Q: What does r2SCAN give for IrNi3La2As4 (P-4m2)?
A: The plasma frequency is 3.16 eV, the root-mean-square Fermi velocity is 4.73 ×10⁵ m/s, the ρλ is 25.9 ×10⁻¹⁶ Ω m², the minimum plasma energy ħω_p is 2.83 eV, the maximum plasma frequency is 3.31 eV and the ρλ product along the best axis is 22.8 ×10⁻¹⁶ Ω m².

Q: What does r2SCAN give for Y3FeSe (P21/m)?
A: The plasma frequency is 1.31 eV, the root-mean-square Fermi velocity is 1.77 ×10⁵ m/s, the ρλ is 57.4 ×10⁻¹⁶ Ω m², the minimum plasma energy ħω_p is 0.79 eV, the maximum plasma frequency is 1.93 eV and the ρλ product along the best axis is 27.9 ×10⁻¹⁶ Ω m².

Task: estimate the r2SCAN result for SnIn3Cu8 (R3m).
Answer: plasma frequency 5.59 eV, root-mean-square Fermi velocity 9.59 ×10⁵ m/s and ρλ 16.2 ×10⁻¹⁶ Ω m²

Q: What does r2SCAN give for Mo13CaP9 (P-6m2)?
A: The plasma frequency is 2.25 eV, the root-mean-square Fermi velocity is 2.25 ×10⁵ m/s, the ρλ is 26.0 ×10⁻¹⁶ Ω m², the minimum plasma energy ħω_p is 1.88 eV, the maximum plasma frequency is 2.84 eV and the ρλ product along the best axis is 16.9 ×10⁻¹⁶ Ω m².